Simulation summary

| crystal | space group | system | theory | remark | result |
|---|---|---|---|---|---|
| Y3AlO6 | Cmc21 | (221) surface | r2SCAN meta-GGA | may be polar | E_surf 1.3 J/m2 |
| Rb2TiSi6O15 | Cc | - | r2SCAN meta-GGA | signs depend on the cell's orientation | lattice-mediated part of the Pockels coefficient r11 -0.54 pm/V; lattice-mediated part of the Pockels coefficient r21 -0.51 pm/V; lattice-mediated part of the Pockels coefficient r51 0.34 pm/V; lattice-mediated part of the Pockels coefficient r31 -0.26 pm/V; lattice-mediated part of the Pockels coefficient r23 0.23 pm/V; lattice-mediated part of the Pockels coefficient r62 0.21 pm/V |
| Pnnm PtO2(100) on P63/mmc MoTe2(0001), fit 2 | - | - | r2SCAN+rVV10 with HSE06 band edges | - | valence band step from MoTe2 to PtO2 -0.806 eV; conduction band step from MoTe2 to PtO2 0.0984 eV |
| Ba5Sm8Mn4O21 | I4/m | - | r2SCAN+U | 4f levels left out | E_above_hull 0.0 meV/atom; D_calc 6.98 g/cm^3; total magnetization excluding 4f moments 0.00 μB per formula unit |
| Li3Co3FeO8 | C2/m | - | HSE06 hybrid DFT | - | calculated Eg 2.7 eV |
| SrLaCu2As2 | P-3m1 | - | r2SCAN meta-GGA | metallic, and in good metals electrons carry most of the heat | Wiedemann–Franz electronic thermal conductivity at 300 K 9.3 W/(m K); B/G 1.52; longitudinal wave velocity 4.75 km s⁻¹; shear wave velocity 2.81 km s⁻¹; mean sound velocity vm 3.11 km s⁻¹; TD 331 K; κ_min 0.74 W/(m K) |
| Pt4Ge4TeS3 | R3 | - | r2SCAN meta-GGA | - | atomic volume 18 Å³/atom |
| LiBa2Sn6 | P-3m1 | - | r2SCAN meta-GGA | - | r2SCAN electron-phonon resistivity at 300 K in the lowest-resistivity direction 39.13 μΩ cm; maximum-to-minimum directional resistivity ratio from the r²SCAN functional 5.13; Ziman resistivity ρe-ph at T = 77 K (r²SCAN) 12.13 μΩ cm; phonon-limited temperature coefficient of resistivity α (r2SCAN, 300 K) 0.340 % per K; Drude momentum relaxation time at T = 300 K calculated with r²SCAN 4.6 fs; unscreened plasma frequency ωp from the r²SCAN functional 4.46 eV |
| GdCdGa | P-62m | - | r2SCAN meta-GGA | - | principal component of the electric field gradient at the gadolinium site -11.5 ×10²¹ V/m²; asymmetry parameter η of the Gd EFG tensor 0.78; size of the Gd NMR quadrupolar coupling CQ 353 MHz; Gd NQR frequency ν_NQR (highest line) 194 MHz; principal component of the electric field gradient at the cadmium site -3.39 ×10²¹ V/m²; asymmetry parameter η of the Cd EFG tensor 0.75 |
| Sc3PdSi3 | C2/m | - | r2SCAN meta-GGA | - | stiffness matrix element C46 5.6 GPa |
| SrCuPS4 | I-4 | - | r2SCAN+rVV10 and r2SCAN | signs depend on the cell's orientation | piezoelectric coefficient e14 -0.08 C/m²; piezoelectric coefficient e15 0.02 C/m²; piezoelectric coefficient e31 -0.43 C/m²; piezoelectric coefficient e36 -0.77 C/m² |
| ZrFeRh4Zn2 | P4/mmm | - | r2SCAN meta-GGA | - | average interband ε₂ between 800 and 2500 nm 33 |